Calculated properties

Ba6B41O13 (C2) by DFT-r2SCAN -> ρ 4.10 g cm⁻³, energy relative to the most stable decomposition products 50 meV atom⁻¹, cohesion energy 6.31 eV per atom, Fermi-level density of states 0.00 per eV per atom
Ga2Ni2La (I4/mmm) by DFT-r2SCAN -> lowest ω_opt(Γ) (< 0 if imaginary) 58.37 1/cm
hexagonal LiPd(10-11) on tetragonal Zr3GeO8(103) by r2SCAN+rVV10 (remark: this method failed a lab check: work of separation) -> work of separation 2.53 J/m2
tetragonal NbP(001) on cubic Si(111) by r2SCAN+rVV10 -> minimum interfacial distance 2.54 angstrom
NbTa2CN2 (Ama2), fixed Ta2VCN2 cell by DFT-PBEsol -> e-ph coupling constant 0.305, mean free path of electrons at room temperature 10.11 nm
GaSc4N5 (I4/m) by DFT-r2SCAN -> calculated E_gap 0.9 eV
AuGeP (C2), holes by HSE06+SOC -> (S²σ/τ)_max at room temperature 17 ×10¹⁰ W/(m K² s), (S²σ/τ)_max at T = 600 K 56 ×10¹⁰ W/(m K² s), (S²σ/τ)_max at T = 900 K 99 ×10¹⁰ W/(m K² s)
CuCa2SrF8 (P-1) by DFT-r2SCAN -> elastic constant C45 -2.4 GPa, elastic constant C46 -2.4 GPa, elastic constant C56 1.7 GPa
CoFeTa4 (I422), +4.5% [110]/[001] shear strain by SevenNet-0 (machine-learned potential) -> lowest ω_opt(Γ) (< 0 if imaginary) 80.56 1/cm
Al-ended 312 MAX-structured Ti3AlC2(0001)/Nb(110) interface by r2SCAN+rVV10 -> work of separation 3.89 J/m2, adhesion energy Wad (capped at twice the metal's surface energy) 3.89 J/m2, Young's contact angle 55.2 °, interface spacing 2.27 angstrom
PuTm2Rb2S6 (C2/m) by r2SCAN+rVV10 -> energy offset ΔE to the next same-spin valence band 0.27 eV
AgAuMg (I4mm) by DFT-PBEsol -> mean atomic volume 17 A^3/atom